At the r2SCAN level, Mg2PdPt3Si4 (space group P-4m2) shows a states at the Fermi level per eV per atom of its element (Pd 4d) of 0.41, a states at the Fermi level per eV per atom of its element (Pt 5d) of 0.29 and a states at the Fermi level per eV per atom of its element (Si 3p) of 0.49.